Computed values

When RaNi2F6 (P-31m) is calculated with r²SCAN+U, the energy above the ground-state hull is 35 meV per atom, the volumetric mass density is 5.34 g cm⁻³ and the E_form (SOC) is -2.900 eV atom⁻¹.
We ran r2SCAN meta-GGA on PrHo3S6 (P21/m) (remark: 4f levels left out) and found that its energy above the ground-state hull is 0.0 meV per atom and its volumetric mass density is 5.84 g cm⁻³.
We ran r²SCAN+U+rVV10 on CsMn2InBr6 (C2/c) and found that its energy above the ground-state hull is 90 meV per atom and its volumetric mass density is 4.02 g cm⁻³.
When monoclinic Na₄Y₃VO₈ (C2/m) is calculated with r²SCAN+U, the energy above the ground-state hull is 59 meV per atom and the volumetric mass density is 4.30 g cm⁻³.